Computed values

DFT (r2SCAN) gives Ni2MgY2 (P4/mbm, tetragonal) a volume of 20 Å³/atom.
r2SCAN+rVV10 shifted to the HSE06 gap gives GdKGeSe4 (P2_1, monoclinic) a calculated onset above band gap of 0.19 eV, an onset of direct absorption at 10 per μm of 3.14 eV, a direct absorption at 589 nm of 0.00 per μm and an efficiency of an ideal solar cell 0.5 μm thick by direct absorption of 8.4 %.
hybrid DFT (HSE06) predicts that rhombohedral perovskite AlBiO3 has a calculated band gap of 4.1 eV.
DFT (r2SCAN) gives Sn2GaPd4Ca (R-3m, rhombohedral) an elastic constant (C11) of 163 GPa, an elastic constant (C12) of 105 GPa, an elastic constant (C13) of 55.5 GPa, an elastic constant (C33) of 60.5 GPa, an elastic constant (C44) of 23.4 GPa and an elastic constant (C14) of -0.1 GPa.
MACE-MPA-0+D3(BJ) (machine-learned potential) predicts that CuCsSe (Cmcm, orthorhombic) (under uniaxial strain of +2.4% in the [100] direction) has a volume of 36 Å³/atom.
DFT (PBEsol) gives NbTaLa2O8 (P2, monoclinic) a mean electron mass of 2.31 m_e.
DFT (r2SCAN) predicts that Ca2AgPd3Al4 (P-4m2) (on the lattice of Sr2AgPd3Al4) has a mean distance to the nearest neighbour of 2.704 Å and a mean distance from the Ca site to its 18 nearest neighbours of 3.444 Å.
r2SCAN+rVV10 predicts that 1T'-TaTe2 (C2/m, monoclinic) has a mean Bader basin volume (Ta) of 15.8 Å³ and a mean Bader basin volume (Te) of 32.2 Å³.
DFT (r2SCAN) gives GaIrHfMg (F-43m, cubic) a colour CIELAB (L*) of 73, a colour CIELAB (a*) of 1, a colour CIELAB (b*) of 3 and a colour CIELAB (C*) of 3.
DFT (r2SCAN) gives BiSn4Sr3 (I4/mcm, tetragonal) a bulk modulus of 33 GPa.
PET-OMat-S (machine-learned potential) predicts that Ta2Bi2O7 (Fd-3m, cubic) has a shear modulus (Hill average) of 34.41 GPa, a Young's modulus (Hill average) of 96.33 GPa, an elastic constant C11 of 194.1 GPa, an elastic constant C12 of 143.3 GPa, an elastic constant C44 of 42.14 GPa and a Poisson's ratio (Hill average) of 0.400.
DFT (r2SCAN) predicts that interstitial fluorine (F_{i}) diffusion in GaAs (singly negative) has a migration barrier (in all three dimensions) of 1.05 eV.
PET-OMAD-S (machine-learned potential) gives Ag2CdGeSSe3 (Aem2) an energy of formation of -0.3 eV/atom.
r2SCAN+rVV10 gives GeAsSe(001) deposited on MgSc2S4(100) a shortest distance across of 2.77 Å.
r2SCAN+rVV10 gives BaSrMnS3 (Pnma) (at 300 K) a lattice thermal conductivity of 1.8 W/(m K), an isotopically pure lattice thermal conductivity of 1.8 W/(m K), a lattice thermal conductivity in 100 nm grains of 1.4 W/(m K), a lattice thermal diffusivity of 1.2 mm²/s, an isochoric heat capacity of 1.54 MJ/(m³ K) and a heat capacity weighted anharmonic linewidth percent of frequency of 1.8.
DFT (r2SCAN) gives PtNb6Sb (Pm-3, cubic) a reflectance (450 nm) of 61 %, a reflectance (550 nm) of 63 %, a reflectance (633 nm) of 66 % and a reflectance (650 nm) of 66 %.
DFT (r2SCAN) predicts that Pb2CdB2O6 (C2/m, monoclinic) has an electrons per atom (filled shells, Pb 6s) of 1.9, a band centre from the valence band top (filled shells, Pb 6s) of -5.55 eV, an electrons per atom (filled shells, Pb 6p) of 0.9, a band centre from the valence band top (filled shells, Pb 6p) of -3.30 eV, an electrons per atom (filled shells, Cd 4d) of 9.9 and a band centre from the valence band top (filled shells, Cd 4d) of -6.62 eV.
r2SCAN shifted to the HSE06 gap gives Rb2PtO6H6 (R-3, rhombohedral) a refractive index at 589 nm (across c) of 1.75 and a refractive index at 589 nm (along c) of 1.79.
PET-OMat-S (machine-learned potential) gives Ga4HgP4Te (R3m, rhombohedral) an elastic constant C44 of 0.52 GPa and a Poisson's ratio (Hill average) of 0.409.
DFT (r2SCAN) gives PdNiSrP2 (I-4m2, tetragonal) a states at the Fermi level per eV per atom of its element (Sr 4d) of 0.25, a states at the Fermi level per eV per atom of its element (Ni 3d) of 0.76, a states at the Fermi level per eV per atom of its element (Pd 4d) of 0.30 and a states at the Fermi level per eV per atom of its element (P 3p) of 0.31.
DFT (r2SCAN) predicts that Hf6BSb2 (P-62m, hexagonal) has a states at the Fermi level per eV per atom of its element (Hf 5d) of 0.36, a states at the Fermi level per eV per atom of its element (B 2p) of 0.032, a states at the Fermi level per eV per atom of its element (Sb 5s) of 0.002 and a states at the Fermi level per eV per atom of its element (Sb 5p) of 0.042.
DFT (r2SCAN) predicts that VMnFeGe (F-43m) has an energy of formation of -0.1 eV/atom.
DFT (r2SCAN) predicts that AlCoFe2C (P4/mmm, tetragonal) (remark: metallic, and in good metals electrons carry most of the heat) has a bulk over shear modulus of 1.87, a longitudinal sound speed of 6.74 km/s, a transverse sound speed of 3.77 km/s, a mean sound speed of 4.19 km/s, a Debye temperature of 564 K and a minimum lattice thermal conductivity of 1.6 W/(m K).
DFT (r2SCAN) predicts that Sr2Ag5Zn2 (P4/mmm) has a daylight through a 10 nm film of 36 %, a width of hyperbolic range of 0.00 eV and a mean interband ε2 from 800 to 2500 nm of 41.